First-principles data

Calculations on amorphous Ti56Ca32Fe12 with r2SCAN (remark: a learned potential made the glass; the alloy has partly unmixed) yield a density of 3.15 g/cm3.
Calculations on Na2ZnSiS4 [I-4] (at 2 GPa) with PBEsol yield a directionally averaged hole effective mass (harmonic mean) of 0.657 m0, a single-crystal elastic constant C11 of 93.67 GPa, a single-crystal elastic constant C12 of 38.02 GPa, a single-crystal elastic constant C13 of 39.24 GPa and a single-crystal elastic constant C33 of 35.73 GPa.
Calculations on La₃YFe₄O₁₂ [Pm] (at 300 K) with r2SCAN+U yield a κ_lat of 4.5 W/m·K, an isotopically pure lattice thermal conductivity of 4.5 W/m·K, a κ_lat (grain size 100 nm) of 2.9 W/m·K, a lattice thermal diffusivity of 1.6 mm²/s, an isochoric volumetric heat capacity of 2.80 MJ/(m³ K) and an anharmonic phonon linewidth as a percentage of phonon frequency (weighted by heat capacity) of 3.0.
Calculations on NaCu4F8 [C2/m] with r2SCAN+U yield a density of electronic states at εF of 0.95 per eV per atom.
With r2SCAN+U, we obtain for Co₁₅O₂₈ [P1̄] an effective electron mass at 5° to the [101] direction of 4.8 m0 and an effective electron mass at 21° to the b* axis of 36 m0.
With r2SCAN, we obtain for NbVMo₂ [P4/mmm] (remark: without LO-TO splitting) a highest-frequency Γ mode without LO–TO splitting of 281 cm-1.
With r2SCAN, we obtain for Y2Pd3Si2 [C2/m] a calculated bandgap of 0.0 eV.
Calculations on the (101) surface of CsLa3SnTe3 [P2/m] with r2SCAN+rVV10 yield a surface energy σ of 0.5 J m-2.